Calculated properties

formula	symmetry	system	expt.	method	remark	result
Pt$_3$Pb$_2$Se$_2$	Cmcm	-	-	r2SCAN+rVV10	-	modulus of rigidity 17 GPa; Young's modulus 48 GPa
zinc-blende GaAs	F-43m	Si on As's site next to a vacancy of Ga	-	r2SCAN meta-GGA	Si_As–v_Ga(0) can rearrange into a lower defect; Si_As–v_Ga can rearrange into a lower defect	metastable acceptor ionization energy (0/-) 0.27 eV
polar orthorhombic HfO$_2$	Pca2$_1$	Y incorporated on the Hf sublattice, dopant: Y, 6.25%	undoped HfO2 (phase not stated): band gap = 5.55 eV	HSE06 hybrid DFT	-	computed largest gap near E$_F$ 5.552 eV; computed highest occupied to lowest unoccupied eigenvalue gap 0.113 eV; M$_{tot}$ per cell 1 Bohr magnetons; maximum local spin moment 0.281 Bohr magnetons
TiTaNbIr	F$\bar{4}$3m	(001) in-plane biaxial strain of -1.5%, no out-of-plane cell relaxation	-	r2SCAN meta-GGA	without LO-TO splitting	ω$_{max}$(Γ) 271 cm^-1
In$_3$GaPAs$_3$	P3m1	(11$\bar{2}$0) face, 8.4 Å thick film	-	PET-OMAD-S (machine-learned potential)	-	γ$_{surf}$ 0.50 J/m^2
Ba6AuI3Br2	C2/m	-	-	r2SCAN+rVV10	-	barium 5p occupation number per atom 6.0; centre of gravity of the occupied Ba 5p states with respect to the Fermi energy -14.99 eV; gold 5d occupation number per atom 9.8; centre of gravity of the occupied Au 5d states with respect to the Fermi energy -4.69 eV; iodine 5p occupation number per atom 5.7; centre of gravity of the occupied I 5p states with respect to the Fermi energy -5.54 eV
Ca$_3$AlP$_3$	Pnma	Al monovacancy, at the defect's most favorable μ limit	-	r2SCAN with HSE06 band edges	further charges may be stable	defect formation energy at the valence band maximum (q = +3) 1.10 eV; defect formation energy at the valence band maximum (q = +2) 1.50 eV; defect formation energy at the valence band maximum (q = +1) 2.09 eV; defect formation energy at the valence band maximum (q = 0) 2.94 eV; defect formation energy at the valence band maximum (q = -1) 3.25 eV; defect formation energy at the valence band maximum (q = -2) 3.83 eV
Zr$_3$CoNiRhAl$_3$	P$\bar{6}$	-	-	r2SCAN meta-GGA	-	modulus of rigidity 63.4 GPa; Young's modulus 166 GPa; negative ratio of transverse to axial strain 0.31; mass density 6.54 g cm⁻³; bulk modulus 148 GPa; elastic anisotropy index Aᵁ 1.8
MnPd$_5$Ga	P4/mmm	-	-	r2SCAN meta-GGA	-	gallium 4p occupation number per atom 2.0; centre of gravity of the occupied Ga 4p states with respect to the Fermi energy -3.31 eV
Sc$_8$AsP$_3$Te$_3$	R$\bar{3}$m	-	-	r2SCAN meta-GGA	-	phosphorus 3p occupation number per atom 4.1; centre of gravity of the occupied P 3p states with respect to the Fermi energy -3.53 eV; tellurium 5s occupation number per atom 1.7; centre of gravity of the occupied Te 5s states with respect to the Fermi energy -12.33 eV; tellurium 5p occupation number per atom 4.7; centre of gravity of the occupied Te 5p states with respect to the Fermi energy -3.93 eV
Tl$_3$AsO$_4$	P6$_3$	-	-	r2SCAN meta-GGA	-	first moment of the normalized thallium partial phonon density of states 55 cm^-1; first moment of the normalized arsenic partial phonon density of states 311 cm^-1; first moment of the normalized oxygen partial phonon density of states 401 cm^-1
α-TiNI	-	O incorporated on the N sublattice, in equilibrium with the competing phases the host would decompose into	-	r2SCAN+rVV10 with HSE06 band edges	further charges may be stable	defect formation energy at the valence band maximum (q = +1) -0.47 eV